Calculated properties

compound	symmetry	case	method	formation energy with the Fermi level at midgap [eV]
BeZnSi2As4	I-4	hydrogen at an interstitial site, in the growth that favours it most	r2SCAN with HSE06 band edges	1.99
Ag2SnSe3	Imm2	aluminum-on-tin substitution, in the growth that favours it most	r2SCAN+rVV10 with HSE06 band edges	0.43